Simulation summary

Crystal	Symmetry	Functional	Result
monoclinic Th2CI3	C2/m, monoclinic	r2SCAN+D4	unit cell volume 812.4 Å³; number of atoms in the cell 24
orthorhombic V3Fe2Pt3	Immm, orthorhombic	r2SCAN	unit cell volume (Z = 2) 223.0 Å³
monoclinic SnPbHgO2Cl2	Cm, monoclinic	MS1	unit cell volume 317.6 Å³; number of atoms in the cell 14
tetragonal In2AlAs3	I-4m2, tetragonal	PBEsol	unit cell volume (Z = 2) 315.7 Å³
orthorhombic Ca4OS3	Pmn21, orthorhombic	PBEsol	unit cell volume (16 atoms) 391.3 Å³
monoclinic KIn5Te8	C2/m, monoclinic	r2SCAN+rVV10	unit cell volume 955.9 Å³; number of formula units Z 2; volume per atom 34.14 Å³
cubic Sr2NiWO6	-	PBEsol	unit cell volume 481.9 Å³; number of formula units Z 4
orthorhombic Ta6CAs5	Amm2, orthorhombic	PBEsol	unit cell volume 406.4 Å³; number of atoms in the cell 24